Simulation summary

1. wurtz-stannite MnCu₂SiS₄: r2SCAN meta-GGA total magnetic moment per atom 0.0 μB/atom
2. TcSr₂O₄ (I4/mmm, tetragonal): r2SCAN meta-GGA total magnetic moment per atom 0.0 μB/atom
3. NbLaGe₃ (P6₃/mmc, hexagonal): r2SCAN meta-GGA total magnetic moment per atom 0.0 μB/atom
4. GaPt₅Ti₆ (C2/m, monoclinic): r2SCAN meta-GGA total magnetic moment per atom 0.0 μB/atom
5. MgB3N3Se (P-3): r2SCAN meta-GGA total magnetic moment per atom 0.0 μB/atom
6. ordered Mg₀.₅Zn₀.₅Te (I4̄2d, tetragonal): HSE06 hybrid DFT total magnetic moment per atom 0.0 μB/atom
7. NaCdAs (Pnma): r2SCAN meta-GGA total magnetic moment per atom 0.0 μB/atom
8. Ba2Ag2NiO2Se2 (I4/mmm): r2SCAN meta-GGA total magnetic moment per atom 0.0 μB/atom